Calculated properties

TiRh2Ni (space group P4/mmm) | r²SCAN | cell length a 3.830 Å | cell length c 3.594 Å | crystallographic density Dx 9.840 g/cm³ | mean nearest-neighbour distance 2.626 Å | average distance between Ni and its 12 nearest neighbours 2.653 Å
MnSb2Te4 (space group C2/m) | HSE | calculated E_gap 0.99 eV
Ca-Pd-Au compound Ca2PdAu (space group Fm-3m) | r²SCAN | stiffness coefficient c11 84.9 GPa | stiffness coefficient c12 42.6 GPa | stiffness coefficient c44 25.8 GPa
SrTeO3·H2O (space group P21/c), electrons as charge carriers | HSE06 with spin–orbit coupling | thermoelectric power at 900 K and a carrier density of 1e+18 cm⁻³ -729 uV/K | thermoelectric power at 900 K and a carrier density of 1e+19 cm⁻³ -530 uV/K | thermoelectric power at 900 K and a carrier density of 1e+20 cm⁻³ -333 uV/K | thermoelectric power at 900 K and a carrier density of 1e+21 cm⁻³ -143 uV/K